Simulation summary

r2SCAN gives UCu2Ca2S5 [C2/m] a U magnetic moment of 1.93 μ_B.
r2SCAN shifted to the HSE06 gap predicts that TaCs2ClF6 [C2/m] has a zero-frequency electronic refractive index of 1.54, an electronic contribution to the dielectric constant of 2.36, a n(589 nm) of 1.55, a birefringence Δn at long wavelengths of 0.021, a birefringence at a wavelength of 589 nm of 0.022 and an Abbe number of 55.
r2SCAN+U predicts that perovskite rubidium manganese fluoride [Pm-3m] has a 1D u_rms(Rb) at 298 K of 0.117 angstrom, a 1D u_rms(Mn) at 298 K of 0.081 angstrom and a 1D u_rms(F) at 298 K of 0.125 angstrom.
r2SCAN predicts that tantalum diarsenide (TaAs2) [C2/m] has a Δa/a (%) per 1% ΔV/V of 0.28, a percent change in lattice parameter b per 1% change in volume of 0.42 and a percentage lattice strain Δc/c at 1% volume dilatation of 0.32.
r2SCAN gives RhEr3B4 [Pmmm] a bulk modulus B_0 of 149 GPa.
r2SCAN+rVV10 gives C10H14MnN8O2 [P-1] a mean phonon frequency ⟨ω⟩ for Mn atoms of 175 cm-1, a mean phonon frequency ⟨ω⟩ for C atoms of 816 cm-1, a mean phonon frequency ⟨ω⟩ for O atoms of 475 cm-1, a mean phonon frequency ⟨ω⟩ for N atoms of 627 cm-1 and a mean phonon frequency ⟨ω⟩ for H atoms of 1657 cm-1.
HSE06 gives marcasite lithium superoxide [Pnnm] a calculated E_g (direct) of 2.41 eV, a volumetric mass density of 2.29 g/cm3 and an energy above the convex hull of competing phases of 64 meV atom⁻¹.
r2SCAN shifted to the HSE06 gap predicts that GaTb3O6 [Cmc2_1] has a zero-frequency electronic refractive index of 1.92, an electronic contribution to the dielectric constant of 3.69, a n(589 nm) of 1.95, a birefringence Δn at long wavelengths of 0.029, a birefringence at a wavelength of 589 nm of 0.031 and an Abbe number of 46.
r2SCAN predicts that AlInSc4N2 [P-6m2] has a mean ε2 over 800–2500 nm (interband only, no Drude term) of 19.
r2SCAN predicts that Ti4Sc2C3 [C2/m] (same cell size and shape as Zr4Sc2C3) has a min. optical phonon freq. at Γ (imag. as negative) of 153.2 cm-1.
r2SCAN0 predicts that MgGeP2 [Cm] has a calculated band gap E_g of 0.5 eV. Experiment gives MgGeP2 (sphalerite, F-43m) a band gap of 2.0 eV.
PBEsol gives Bi2Zr2Sc4ON [I4/mmm] a volumetric mass density of 7.555 g/cm3, a mean distance to the closest neighbouring atom of 2.382 angstrom, a length of lattice vector a of 6.161 angstrom, a length of lattice vector c of 9.383 angstrom and an average distance from the Bi site to its 12 nearest neighbors of 3.161 angstrom.
r2SCAN+U gives FeGd2SbO7 [Imma] (remark: the magnetic order is undecided) a total magnetic moment per atom of 0.0 μB per atom.
r2SCAN+rVV10 gives bilayer ScOI a W_sep of 0.221 J m⁻², an interlayer shear force constant per unit area of 7.6 GPa/nm and an interlayer gap between outermost atomic planes of 3.227 angstrom.
r2SCAN predicts that Ca4SbPO [I4mm] has a Kurtz–Perry effective second-harmonic generation coefficient d_KP of 2.23 pm/V, a largest nonlinear optical coefficient d with fundamental and second harmonic polarised in the same direction of 4.74 pm/V and a Miller δ of 0.010 pm/V.
r2SCAN+U gives CrVMoO7 [P-1] (at 600 K) a median phonon group velocity (heat-carrying modes) of 2.4 km/s.
r2SCAN predicts that AgSeS [P2/m] has a bulk resistivity times mean free path along the axis where the product is largest of 18.2 ×10⁻¹⁶ Ω m².
r2SCAN+rVV10 with HSE06 band edges gives Fd-3m LaRh2(110) on R-3m B6P(10-11) (remark: this method failed a lab check: a barrier's change between two metals on one substrate) a barrier height Φ_Bn of 1.73 eV and a barrier height Φ_Bp of 1.47 eV.
r2SCAN+rVV10 gives La6AsSe2S3 [C2/m] (remark: metallic, and in good metals electrons carry most of the heat) a Pugh's ratio B/G of 1.89, a longitudinal acoustic velocity of 4.79 km/s, a transverse elastic wave velocity v_t of 2.67 km/s, an average sound velocity of 2.97 km/s, a Debye temp. of 295 K and a glass limit of κ_lat of 0.63 W/m-K.
derived from AMSET without the carriers' screening of phonons (r2SCAN's bands fitted to HSE06's, with spin-orbit coupling), and from the phonons' Boltzmann equation (r2SCAN) predicts that SnRbGe2As3 [Pnma] (temperature: 300) has a peak p-type ZT at 300 K with the calculated lattice thermal conductivity of 0.09.
r2SCAN+rVV10 predicts that the (10-1) surface of NaSn2Se3 [C2/m] has a surface energy γ of 0.3 J m⁻².
MACE-MPA-0 (machine-learned potential) gives BiCa4TeSBr [I-4m2] a transverse wave speed c_T in a polycrystalline solid of 2.327 km/s and a Debye temperature from elastic constants of 246.3 K.
r2SCAN+rVV10 predicts that InNa3Cl6 [P-31c] has an average volume per atom of 25 A^3/atom.
r2SCAN+rVV10 predicts that C8H10N4O5 [P-1] has a rigidity modulus of 7.0 GPa, a tensile modulus of 18.9 GPa, a Poisson's ratio of 0.34, a volumetric mass density of 1.66 g/cm3, a bulk modulus (K) of 18.5 GPa and a universal anisotropy of 1.4.
r2SCAN gives Al3Pt2Si [R3m] an average volume per atom of 17 A^3/atom.
r2SCAN predicts that CoCrCaP2 [I-4m2] has a Drude plasma frequency of 2.81 eV, a root-mean-square Fermi velocity of 3.33 ×10⁵ m/s, a ρλ of 22.4 ×10⁻¹⁶ Ω m², a lowest plasma frequency ω_p of 2.79 eV, a largest principal plasma frequency of 2.81 eV and a resistivity–mean free path product along the best axis of 21.2 ×10⁻¹⁶ Ω m².
r2SCAN gives the (101) facet of Sc4Mg5 [I4/mmm] (8.4 Å slab) a surface energy γ of 1.3 J m⁻².
strained cells' levels (r2SCAN, without spin-orbit coupling) predicts that AgBa2AsTe [P6_3/mmc] (temperature: 300, bands: hse06, carriers: holes, doping: 19) has a DP constant for holes of 2.7 eV.
r2SCAN predicts that In6Ba [P4/nbm] has a Drude plasma frequency of 3.58 eV, a root-mean-square Fermi velocity of 7.21 ×10⁵ m/s, a ρλ of 29.8 ×10⁻¹⁶ Ω m², a lowest plasma frequency ω_p of 2.40 eV, a largest principal plasma frequency of 4.05 eV and a resistivity–mean free path product along the best axis of 24.0 ×10⁻¹⁶ Ω m².
r2SCAN+rVV10 predicts that GeSb4Te6S [P-3m1] has an isochoric specific heat capacity (298 K) of 0.216 J g⁻¹ K⁻¹.
r2SCAN gives ZnPtRh [Pm] a real part of the dielectric function at 633 nm of -14 and an imaginary part of the relative permittivity at 633 nm of 20.
HSE06 gives Mo3V [P4/mmm] a min. optical phonon freq. at Γ (imag. as negative) of 184.1 cm-1.